Simulation summary

formula; space group; case; theory; remark; result
AlNi2PtSc4; No. 166; -1% biaxial strain in the (0001) plane; SG4; -; cell volume per atom 16.7 Å3/atom
Ta2CoAs; Amm2; -; DFT (r2SCAN); -; density of states at the Fermi level 0.52 per eV per atom
Cl5Fr2NbS; No. 107; -; r²SCAN+rVV10; -; "energy above the ground-state hull 0.0 meV per atom; density ρ 4.45 g cm⁻³; E_form (SOC) -1.905 eV per atom"
GeO; Imm2; -; DFT-LDA; -; wavenumber of the lowest-lying optical phonon at the Brillouin zone centre (negative if imaginary) 127.3 cm⁻¹
CaCuGaLa; No. 216; -; DFT (r2SCAN); -; "real part of the relative permittivity at 633 nm 2.5; optical dielectric constant (imaginary part, 633 nm) 21"
Bi6PbS10; No. 166; -; r²SCAN+rVV10; -; formation energy from the elements -0.45 eV per atom
Tl2MoOF5; I4mm; -; r²SCAN+U+rVV10 shifted to the HSE06 gap; -; "photon energy at which the direct absorption coefficient reaches 1 μm⁻¹ 3.24 eV; theoretical absorption onset energy minus bandgap 0.12 eV; photon energy at which the direct absorption coefficient reaches 10 μm⁻¹ 4.67 eV; direct absorption coefficient at 589 nm 0.00 per μm; theoretical maximum power conversion efficiency of a 0.5 μm thick solar cell from direct absorption 0.7 %"
As2Ca2Zn; No. 36; at 300 K; DFT (r2SCAN); -; "κ_L ∥ a (within one 100 nm grain) 2.6 W/m·K; intragrain lattice thermal conductivity along b for a grain size of 100 nm 1.2 W/m·K; κ_L along c in a single 100 nm grain 1.8 W/m·K"
As2Ga2K2O; No. 12; -; DFT (r2SCAN); -; "energy above the ground-state hull 6 meV per atom; crystal binding energy relative to isolated atoms 3.29 eV per atom; density ρ 4.01 g cm⁻³"
AgCo3NiO8; No. 12; -; r²SCAN+U; has imaginary modes; most negative vibrational frequency of the lattice -110 cm⁻¹
Ca3Ga4Mg4; No. 71; -; DFT (r2SCAN); -; "a-axis resistivity at 300 K 31 μΩ cm; ρ_b(300 K) 31 μΩ cm; electrical resistivity along the c axis at 300 K 40 μΩ cm"
AgInGeSe4; I-4; -; rev-vdW-DF2; -; theoretical direct band gap 0.870 eV
Mn2Nb2O7; No. 12; (021) face, top layer O, then O; r²SCAN+U; -; Mn magnetic moment (topmost sites, within atomic spheres) 4.02 μB
SnF4 homobilayer; -; -; r²SCAN+rVV10; this method failed a lab check: normal stiffness; normal stiffness K_n 149.9 GPa/nm
cubic magnesium germanide (110)/tetragonal copper gallium sulfide (110) stack; -; -; r²SCAN+rVV10; -; "separation work 0.899 J m⁻²; minimum interfacial distance 2.40 Å; interface dipole barrier -0.815 eV"
CuO2Rb; No. 63; at 300 K; DFT (r2SCAN); -; "frequency at which the normalised accumulated lattice thermal conductivity for 100 nm crystallites reaches 50% 161 cm⁻¹; frequency at which the normalised accumulated lattice thermal conductivity for 100 nm crystallites reaches 90% 338 cm⁻¹"